DFT results

crystal	symmetry	system	method	energy distance of the dopant acceptor level from the valence or conduction band edge, whichever is closer [eV]
Sr2BaO3	P-3m1	Na-on-Sr substitution (Na_Sr)	derived from HSE06, and from the study of a defect (r2SCAN, against HSE06's band edges, with one trapped carrier's self-interaction removed)	0.82